DFT results

La3FeAlS7 (space group P6_3); r2SCAN meta-GGA; elastic constant (C11) 102 GPa; elastic constant (C12) 45.4 GPa; elastic constant (C13) 48.3 GPa; elastic constant (C33) 66.2 GPa; elastic constant (C44) 34.1 GPa
Cu5TeS4 (space group P-3m1); r2SCAN+rVV10; volume 17.9 Å³/atom
MgTi2W (space group P4/mmm); HSE06 hybrid DFT; lowest optical phonon at the zone centre (negative if imaginary) 149.6 cm⁻¹
RhAg2Ga (space group P4/mmm); r2SCAN meta-GGA; density of states within about 0.2 eV of the Fermi level 0.218 states/eV per atom; mean Fermi velocity 6.666 10⁵ m/s; Drude plasma energy (mean over directions) 4.488 eV; Drude plasma energy (in the basal plane) 5.057 eV; Drude plasma energy (along c) 3.044 eV; resistivity times mean free path, ρλ (mean over directions) 19.85 10⁻¹⁶ Ω m²